| Compound | Space group | Functional | Remark | Total spin moment per formula unit [μB] |
|---|---|---|---|---|
| KBa3CN5F4 | Cmme | r²SCAN+rVV10 | - | 0.00 |
| Fe2MgO4 | Imma | LDA | - | 0.58 |
| MnHgTe2 | P-4m2 | PBEsol | not the ground state | 4.93 |
| FeVP | Pnma | r2SCAN | - | 0.00 |
| Heusler InMnCu2 | - | PBE | - | 3.74 |
| NaZnAl | Imma | r2SCAN | - | 0.00 |
| LiAcTiO4 | P4/nmm | r2SCAN | - | 0.00 |
| Sn4CuFe6 | R-3m | PBEsol | another spin order may be lower | 12.48 |
| GaTlSe2 | I-4m2 | HSE06+D3 | - | 0.00 |
| Nb2AgTe4 | C2/m | r²SCAN+rVV10 | - | 0.00 |
| Tl2CoMnCl6 | P-1 | r²SCAN+U | - | 2.0 |
| VBiS4 | P-6m2 | PBE+D3(BJ) | another spin order may be lower | 0.75 |